Simulation summary

Within r2SCAN meta-GGA, PtAsS (Pca21) is found to have an orbital-resolved DOS at EF for Pt 5d (eV⁻¹ per Pt atom) of 0.53, an orbital-resolved DOS at EF for As 4s (eV⁻¹ per As atom) of 0.11, an orbital-resolved DOS at EF for As 4p (eV⁻¹ per As atom) of 0.24 and an orbital-resolved DOS at EF for S 3p (eV⁻¹ per S atom) of 0.33.
Within optB86b-vdW, orthorhombic In₂AlAs₃ (C222₁) is found to have a mh* (harmonic average over directions) of 0.073 m₀.
TlLuTe2 (R-3m) was studied in r²SCAN+rVV10, where its shortest Lu–Te bond length equals 3.03 angstrom and its shortest Tl–Te bond length equals 3.43 angstrom.
Within r²SCAN+rVV10, YCu2Sb2O4S2 (I4/mmm) is found to have a ρλ product along the least favorable axis of 329 ×10⁻¹⁶ Ω m².